Computed values

According to r²SCAN, CsAg2Sb2 (No. 139) has a density of 6.74 g/cm³, a cohesive energy of 2.51 eV/atom and a states at Fermi level of 0.345 per eV per atom.

According to r²SCAN, Hf12Zr3N2 (No. 2) has a density of 11.75 g/cm³, an energy above competing phases of 28 meV/atom, a cohesive energy of 6.54 eV/atom and a states at Fermi level of 0.75 per eV per atom.

Experiment gives PbSe (Fm-3m) a cohesive energy of 2.71 eV per atom (heats of formation). Experiment gives PbSe (clausthalite, Fm-3m) a density of 8.269 g/cm³ (X-ray). According to PBE, PbSe (No. 148) has a density of 6.94 g/cm³, an energy above competing phases of 102 meV/atom and a cohesive energy of 3.25 eV/atom.

According to r²SCAN, Ni2ZrSb (No. 194) has a density of 8.68 g/cm³, a cohesive energy of 4.97 eV/atom and a states at Fermi level of 0.71 per eV per atom.

According to r²SCAN, KAu2Bi (P63/mmc) has a density of 8.69 g/cm³, an energy above competing phases of 122 meV/atom, a cohesive energy of 2.69 eV/atom and a states at Fermi level of 0.33 per eV per atom.

At the r²SCAN level, CuZrF6 (I4/m) shows a density of 3.53 g/cm³, an energy above competing phases of 48 meV/atom and a cohesive energy of 5.02 eV/atom.

According to r²SCAN, Mn3Co6Ge2Te (No. 71) has a density of 8.98 g/cm³, an energy above competing phases of 111 meV/atom, a cohesive energy of 4.17 eV/atom and a states at Fermi level of 0.22 per eV per atom.

According to r²SCAN, RbNaMn2As2 (No. 129) has a density of 4.29 g/cm³, an energy above competing phases of 8 meV/atom and a cohesive energy of 3.00 eV/atom.

At the r²SCAN level, ZrNiGa (No. 189) shows a density of 7.82 g/cm³, a cohesive energy of 5.09 eV/atom and a states at Fermi level of 0.29 per eV per atom.

At the r2SCAN+U level, FeTa2VO8 (No. 3) shows a density of 7.55 g/cm³ and an energy above competing phases of 1 meV/atom.

According to r2SCAN+rVV10, Sr2ThP2 (No. 166) has a density of 4.70 g/cm³, an energy above competing phases of 35 meV/atom, a cohesive energy of 4.78 eV/atom and a states at Fermi level of 0.46 per eV per atom.

As measured, RuTe2 (pyrite, Pa-3) has a density of 9.066 g/cm³. According to r2SCAN+rVV10, RuTe2 (No. 11) has a density of 8.10 g/cm³, a cohesive energy of 4.16 eV/atom and a states at Fermi level of 0.28 per eV per atom.

According to r2SCAN+rVV10, LaLuSb2 (No. 166) has a density of 7.44 g/cm³, an energy above competing phases of 12 meV/atom, a cohesive energy of 4.96 eV/atom and a states at Fermi level of 0.11 per eV per atom.

According to r2SCAN+rVV10, LiBaTeF (No. 129) has a density of 4.96 g/cm³, an energy above competing phases of 49 meV/atom and a cohesive energy of 4.42 eV/atom.

At the r²SCAN level, Cs2IO4(O2) (Cmmm) shows a density of 4.87 g/cm³, a cohesive energy of 2.96 eV/atom and a states at Fermi level of 0.26 per eV per atom.

When Pr2O3 (P-3m1) is measured, the density is 7.07 g/cm³ (hexagonal). At the r²SCAN level, hexagonal Pr2O3 shows a density of 6.88 g/cm³ and an energy above competing phases of -446 meV/atom.

As measured, RbTlO2 (R-3m) has a = 3.46, c = 19.1 Å (α-NaFeO2 type). According to PBEsol, RbTlO2 (R-3m) has a density of 8.047 g/cm³, a mean distance to the nearest neighbour of 2.454 Å, a lattice constant a of 3.481 Å, a lattice constant c of 18.99 Å and a mean distance from the Rb site to its 6 nearest neighbours of 2.824 Å.

At the r²SCAN level, VMoP2 (No. 44) shows a density of 6.28 g/cm³, an energy above competing phases of 19 meV/atom, a cohesive energy of 5.06 eV/atom and a states at Fermi level of 0.50 per eV per atom.

At the PBEsol level, MgAuSn (P63mc) shows a density of 8.574 g/cm³, a mean distance to the nearest neighbour of 2.750 Å, a lattice constant a of 4.432 Å, a lattice constant c of 7.742 Å and a mean distance from the Mg site to its 14 nearest neighbours of 3.344 Å.

According to r²SCAN, LiFeN (No. 51) has a density of 3.91 g/cm³, an energy above competing phases of 209 meV/atom, a cohesive energy of 3.88 eV/atom and a states at Fermi level of 0.39 per eV per atom.

At the r2SCAN+U level, K3Mg2Ti2F13 (No. 38) shows a density of 2.90 g/cm³ and an energy above competing phases of 40 meV/atom.

At the r²SCAN level, Zr5Pb3N (No. 193) shows a density of 9.76 g/cm³, a cohesive energy of 5.36 eV/atom and a states at Fermi level of 0.562 per eV per atom.

At the r²SCAN level, ZrTi2O2 (No. 65) shows a density of 5.94 g/cm³, a cohesive energy of 6.47 eV/atom and a states at Fermi level of 0.331 per eV per atom.

At the r²SCAN level, NpTc2 (No. 141) shows a density of 13.24 g/cm³, an energy above competing phases of 12 meV/atom, a cohesive energy of 5.69 eV/atom and a states at Fermi level of 1.31 per eV per atom.

According to r²SCAN, LiAgF4 (No. 12) has a density of 4.32 g/cm³, an energy above competing phases of 10 meV/atom and a cohesive energy of 3.21 eV/atom.

At the r²SCAN level, Rh5Cu3 (No. 166) shows a density of 11.24 g/cm³, a cohesive energy of 4.81 eV/atom and a states at Fermi level of 0.888 per eV per atom.

According to PBEsol, K4HCl3 (No. 221) has a density of 1.891 g/cm³, a mean distance to the nearest neighbour of 3.071 Å, a lattice constant a of 6.141 Å, a mean distance from Cl to its 6 nearest neighbours of 3.071 Å and a mean distance from H to its 6 nearest neighbours of 3.071 Å.

At the r2SCAN+U level, Mn2FeO6 (No. 1) shows a density of 5.15 g/cm³.

When GeAsSe (orthorhombic) is measured, the density is 5.03 g/cm³ (calculated from X-ray cell). According to r2SCAN+D4, GeAsSe (No. 17) has a density of 4.76 g/cm³ and an energy above competing phases of 6 meV/atom.

According to r2SCAN+U, CaMnO(AsO4) (No. 15) has a density of 4.31 g/cm³ and an energy above competing phases of -12 meV/atom.

According to r²SCAN, Zr6RuBi2 (P-62m) has a density of 8.71 g/cm³, an energy above competing phases of -5 meV/atom, a cohesive energy of 5.45 eV/atom and a states at Fermi level of 0.90 per eV per atom.

According to r2SCAN+rVV10, RaHgSe2 (No. 26) has a density of 7.39 g/cm³, an energy above competing phases of -7 meV/atom and a cohesive energy of 3.26 eV/atom.